DFT results

According to PBEsol, FrTlIBr (space group P2/m) has a unit cell volume of 365.5 Å³ and a number of atoms in the cell of 8. According to r²SCAN, C15 CaAl2 (space group Fd-3m) has a unit cell volume of 508.8 Å³ and a number of atoms in the cell of 24. At the PBE+D3 level, InAlP2 (space group P3m1) shows a cell volume (4 atoms) of 92.71 Å³ and a volume per atom of 23.18 Å³. At the PBEsol level, Ca2SnS2O2 (space group Pbam) shows a unit cell volume (14 atoms) of 249.0 Å³. According to HSEsol, Sc17InTe9S18 (space group Imm2) has a unit cell volume of 2207 Å³, a number of formula units Z of 2 and a volume per atom of 24.52 Å³. At the PET-MAD-S 1.6+D3(BJ) (machine-learned potential) level, GaAlAs2 (space group P3m1) shows a unit-cell volume of 90.17 Å³ and a number of formula units Z of 1. According to r²SCAN, Ca3Mg4Ga4 (space group Immm) has a unit cell volume (Z = 2) of 516.1 Å³. At the N12 level, Ba2PbV6O18 (space group C222) shows a volume of the conventional unit cell (54 atoms) of 826.6 Å³. According to LDA, rock-salt MgTe has a volume of the conventional unit cell (Z = 4) of 204.9 Å³. At the PBEsol level, In2PSb (space group Amm2) shows a conventional cell volume (24 atoms) of 586.9 Å³. According to rigid-ion Morse (force field), TiO2 (space group P3221) has a unit-cell volume of 172.7 Å³ and a number of formula units Z of 3. At the r²SCAN level, CsLiY2O4 (space group R3m) shows a cell volume V (hexagonal axes) of 380.4 Å³ and a number of formula units Z of 3. According to PET-OMAD-S (machine-learned potential), WNbSi4 (space group P4/mmm) has a volume of the unit cell (Z = 1) of 83.28 Å³. At the PBEsol level, TaNbN2 (space group P-6m2) shows a volume of the unit cell (4 atoms) of 42.61 Å³. According to optB88-vdW, GeSi2N4 (space group Pm) has a volume of the unit cell of 160.2 Å³ and a number of atoms in the cell of 14. According to PBEsol, Co4Fe3Ni (space group P-6m2) has a volume of the unit cell of 85.12 Å³ and a number of formula units Z of 1.